formula	space group	functional	energy above the hull (EAH) [meV per atom]	atomisation energy per atom [eV per atom]	DOS at the Fermi level [per eV per atom]	Sommerfeld constant without mass enhancement [mJ/(mol K²)]	crystal density [g/cm^3]	E_form (SOC) [eV per atom]
Bi2Pd9Sb	P4/mmm	r2SCAN meta-GGA	46	3.92	0.94	26.5	12.23	-0.221